Computed values

orthorhombic LaYO3 in No. 73 was studied in DFT (r2SCAN), where its pressure dependence ∂νi/∂P of the highest-frequency vibration equals 5.3 cm-1/GPa, its Grüneisen parameter of the highest-frequency mode equals 1.26, its minimum mode Grüneisen parameter γ_min (ω ≥ 50 cm-1) equals -1.7 and its K0 equals 134 GPa.
Within PET-OMat-S (machine-learned potential), orthorhombic ScHf4Ti in No. 38 is found to have a mean atomic volume of 21.7 A^3/atom.
Within DFT (r2SCAN), tetragonal TiCo4Al3 in No. 123 (-2.4% biaxial strain in the (110) plane) is found to have a near-Fermi-level density of states (DOS, window half-width ≈ 0.2 eV) of 0.621 states/eV per atom, a strain energy per atom of 18.21 meV per atom and an average in-plane normal stress (+ tensile, − compressive) of -10.39 GPa.
Within DFT (r2SCAN), rhombohedral In2BiTe in No. 166 is found to have a bulk elastic modulus of 47 GPa.
tetragonal Cs2PdAuBr6 in No. 139 was studied in r2SCAN+rVV10, where its mean atoms-in-molecules (AIM) charge on Cs equals 0.85 e, its mean atoms-in-molecules (AIM) charge on Pd equals 0.53 e, its mean atoms-in-molecules (AIM) charge on Au equals 0.41 e and its mean atoms-in-molecules (AIM) charge on Br equals -0.44 e.
V2O3F3 in P1 was studied in r2SCAN+U, where its energy above the convex hull equals 16 meV per atom and its theoretical density equals 3.43 g/cc.
tetragonal C12H16AgBF4N4O2 in No. 81 was studied in r2SCAN+rVV10, where its avg. Bader vol. (Ag) equals 20.5 Å³, its avg. Bader vol. (B) equals 1.0 Å³, its avg. Bader vol. (C) equals 8.4 Å³, its avg. Bader vol. (O) equals 15.3 Å³, its avg. Bader vol. (N) equals 19.7 Å³ and its avg. Bader vol. (H) equals 6.2 Å³.
As28Ge8S5Se59 glass was studied in r2SCAN with HSE06's shift (remark: a learned potential made the glass), where its n(1550 nm) equals 2.666.
Within r2SCAN+rVV10, a tetragonal Bi2O2Te(103)/cubic NaBr(100) stack is found to have a separation work of 0.50 J m-2, a shortest nearest-neighbour distance across the interface of 2.38 Å and an interfacial dipole shift of 0.20 eV.
Within DD-RSH-CAM, Be-site Li (Li_Be) in orthorhombic BeSiAsP in No. 24 is found to have an E(-/0) - E_VBM of 0.07 eV and an E_CBM - E(-/0) of 1.53 eV.
Within PET-OMat-S+D3(BJ) (machine-learned potential), monoclinic Ba2CaGa2P4 in No. 12 is found to have a θD from elastic constants of 292.3 K.
Ti4MnIr5 in P4/mmm was studied in DFT (r2SCAN), where its interband part of Im ε(ω) at a photon energy of 0.5 eV equals 54, its interband part of Im ε(ω) at a photon energy of 0.75 eV equals 35, its interband part of Im ε(ω) at a photon energy of 1 eV equals 25, its interband part of Im ε(ω) at a photon energy of 1.25 eV equals 18, its interband part of Im ε(ω) at a photon energy of 1.5 eV equals 18 and its interband part of Im ε(ω) at a photon energy of 2 eV equals 23.